Calculated properties

compound & symmetry & case & method & result \\
\hline
Cs2Ac2ZrSe6 & C2/m, #12 & Cr_Zr center & r²SCAN+rVV10 with HSE06 band edges & unpaired electron number in the q = +2 state 2; unpaired electron number in the q = +1 state 3; unpaired electron number in the q = -1 state 3; unpaired electron number in the q = -2 state 4 \\
Sn3O4 & P42/mbc, #135 & - & DFT (r2SCAN) & C11 75.0 GPa; C12 69.4 GPa; C13 36.0 GPa; C33 164 GPa; C44 24.4 GPa; C66 42.5 GPa \\
Yb2PdGe6 & Cmce & - & DFT (r2SCAN) & Ge 4s PDOS per atom integrated over occupied states 1.3; centre of gravity of the occupied Ge 4s states with respect to the Fermi energy -8.54 eV; Ge 4p PDOS per atom integrated over occupied states 2.7; centre of gravity of the occupied Ge 4p states with respect to the Fermi energy -3.14 eV \\
InNF & C2/m, #12 & - & r²SCAN+rVV10 & hull distance 143 meV/atom; cohesion energy 3.97 eV per atom; D_calc 3.93 g/cc \\